Computed values

Within MACE-MPA-0 (machine-learned potential), HfRh<sub>2</sub>Ni in P4/mmm is found to have a unit cell volume (Z = 1) of 58.65 Å³.
CaMg<sub>5</sub>Se<sub>6</sub> in C2/m was studied in PET-MAD-S 1.6 (machine-learned potential), where its unit cell volume (Z = 2) equals 514.9 Å³ and its volume per atom equals 21.45 Å³.
Ca2Au2Cu in Immm was studied in DFT-PBEsol, where its volume of the conventional unit cell equals 216.3 Å³ and its number of atoms in the cell equals 10.
WNi<sub>3</sub>Ga<sub>2</sub> in P4/mmm was studied in AM05, where its volume of the unit cell (Z = 1) equals 72.81 Å³ and its volume per atom equals 12.13 Å³.